Q: What does DFT-r2SCAN give for NbPd4Al5 [P4/mmm]?
A: The abs. cross section per particle volume (small sphere in water, 400–700 nm) is 24 μm²/μm³ and the abs. cross section per particle volume (small sphere in water, 700–1350 nm) is 4.9 μm²/μm³.